Formula & Space group & System & Theory & Remark & Result \\
\hline
Ca2FeOsO6 & P21 & - & r²SCAN+U & - & theoretical density 6.13 g/cm³; energy relative to competing phases 15 meV per atom \\
orthorhombic Rb₄P₂₁I & Cmcm & - & r²SCAN+rVV10 & - & enthalpy of formation -0.36 eV atom⁻¹ \\
olivine LiNiAsO₄ & - & - & r²SCAN+U & without LO-TO splitting & highest optical phonon frequency at Γ 886 1/cm \\
hexagonal Pd₂Ge & P6̄2m & lattice parameters set to Ni₂Ge values & HSE & doubtful: it relaxed to a cell whose proportions differ from the given one's by over 8% & calculated Eg 0.00 eV \\
tetragonal FeRhGe & P4/nmm & - & r²SCAN+SOC & - & mL(Rh) with spins along the c direction 0.008 μ_B \\
cubic ZnTa₂N₄ & Fd3̄m & - & r²SCAN & - & EFG asymmetry parameter η at the N site 0.00; unsigned quadrupole coupling constant (QCC) of N 0.666 MHz; highest NQR transition frequency for N 0.500 MHz \\
tetragonal CaNbIr & P4/nmm & - & r²SCAN & - & average atomic basin volume of calcium from Bader analysis 16.0 Å^3; average atomic basin volume of niobium from Bader analysis 16.4 Å^3; average atomic basin volume of iridium from Bader analysis 37.9 Å^3 \\
orthorhombic Cu₂CoO₃ & Pmmn & - & r²SCAN+U & - & shear modulus 49.3 GPa; elastic modulus (E) 129 GPa; Poisson's ratio 0.31; theoretical density 6.39 g/cm³; K 98.3 GPa; Ranganathan–Ostoja-Starzewski anisotropy index 1.4 \\
hexagonal TaSi₂(0001)/rock-salt TmN(100) interface & - & - & r²SCAN+rVV10 with HSE06 band edges & this method failed a lab check: a barrier's change between two metals on one substrate; 4f levels left out & Ec − EF at the interface -0.24 eV; EF − Ev at the interface 1.17 eV \\
Hf3SnO8 & P2 & interstitial Sn & HSE & further charges may be stable & trap level Et − Ev (+2/+4) 3.32 eV; trap depth Ec − Et (+2/+4) 2.18 eV; trap level Et − Ev (0/+2) 4.20 eV; trap depth Ec − Et (0/+2) 1.31 eV \\
monoclinic Ag₃Au₂Bi₂ & C2/m & - & r²SCAN & - & volume per atom 21.6 Å3/atom \\
tetragonal BaYCuCoO₅ & P4/nmm & - & r²SCAN+U & - & volume per atom 12.6 Å3/atom \\